{"formula": "Al3Pt2", "sg": "P-3m1", "xc": "PET-OMat-S (machine-learned potential)", "volume of the unit cell [Å³]": 81.41, "number of formula units Z": 1}
{"formula": "TiNiGa", "sg": "I4mm", "xc": "MACE-MPA-0 (machine-learned potential)", "volume of the unit cell (6 atoms) [Å³]": 83.76}
{"formula": "CdP2Sr2", "sg": "P3m1", "xc": "PBEsol", "volume of the unit cell [Å³]": 139.1, "number of atoms in the cell": 5}
{"formula": "orthorhombic scandium tungstate", "xc": "r2SCAN", "volume of the unit cell (Z = 4) [Å³]": 1250}